- orthorhombic Mo2SbP (Pmn21): GGA-PBEsol unit-cell volume 132.8 Å³, number of formula units Z 2
- Ba2ZrPoO6 (R-3): r²SCAN unit-cell volume (hexagonal axes, 30 atoms) 476.7 Å³
- orthorhombic MgHg2Te3 (Imm2): r2SCANh unit-cell volume 415.2 Å³, number of atoms in the cell 12
- MnSe (R-3m): GGA-PBE unit-cell volume (hexagonal axes, Z = 3) 118.0 Å³